Crystal & Symmetry & Theory & Result \\
\hline
KNaPrNbO$_5$ & No. 129 & r2SCAN & magnitude of e²qQ/h at the Na site 1.71 MHz; highest Na NQR frequency 0.855 MHz; V$_{zz}$(Nb) 9.65 ×10²¹ V/m²; Nb quadrupolar asymmetry parameter η$_Q$ 0.00; magnitude of e²qQ/h at the Nb site 74.7 MHz; highest Nb NQR frequency 12.4 MHz \\
Ba2IrPdGe & P4/nmm & r2SCAN & magnitude of e²qQ/h at the Ge site 8.05 MHz; highest Ge NQR frequency 1.34 MHz \\
LaNiPtGa$_2$ & No. 129 & r2SCAN & magnitude of e²qQ/h at the Ni site 14.8 MHz; highest Ni NQR frequency 7.41 MHz \\
Ni$_2$NbAl & No. 194 & r2SCAN & magnitude of e²qQ/h at the Nb site 79.9 MHz; highest Nb NQR frequency 13.3 MHz; V$_{zz}$(Al) 4.15 ×10²¹ V/m²; Al quadrupolar asymmetry parameter η$_Q$ 0.00; magnitude of e²qQ/h at the Al site 14.7 MHz; highest Al NQR frequency 4.41 MHz \\